Simulation summary

UTl2Br2Cl4 (space group C2/m) by r²SCAN+U -> magnetic moment 2.00 μB/formula unit